DFT results

We ran r2SCAN+rVV10 on K5Na3Pt4As8 [#38] and found that its unit cell volume is 874.8 Å³ and its number of atoms in the cell is 40.
We ran r2SCAN on CaRuSi [P4/nmm] and found that its unit-cell volume is 120.1 Å³ and its number of atoms in the cell is 6.
When OsPtBe2 [#225] is calculated with r2SCAN, the unit-cell volume (16 atoms) is 176.5 Å³.
When Si4GeSn3 [#8] is calculated with PBEsol, the cell volume V is 405.3 Å³, the number of formula units Z is 2 and the volume per atom is 25.33 Å³.
When ordered Ge0.75Si0.25O2 [#12] is calculated with PBEsol, the unit cell volume (24 atoms) is 216.4 Å³ and the volume per atom is 9.015 Å³.
When Sb2TeSe2 [#160] is calculated with r2SCAN+rVV10, the unit cell volume (hexagonal axes) is 435.5 Å³ and the number of formula units Z is 3.
We ran rigid-ion Morse (force field) on scandium(III) oxide [#167] and found that its volume of the conventional unit cell (hexagonal axes, Z = 6) is 352.3 Å³.
When β-silicon nitride [#176] is calculated with r2SCAN+rVV10, the volume of the unit cell (14 atoms) is 145.2 Å³ and the volume per atom is 10.37 Å³.